Formula  Space group  Theory  Mean linear thermal expansion coefficient at 300 K [10⁻⁶/K]  Mean Grüneisen parameter at 300 K  Heat capacity at constant pressure at 300 K [J/(mol K)]  Entropy at 298.15 K [J/(mol K)]
tetragonal IrPt  P4/mmm  PBE  8.188  2.636  51.28  79.44
cubic ordered KMg0.5Zn0.5F3  Fm-3m  PET-OMAD-S (machine-learned potential)  17.68  1.404  113.15  138.40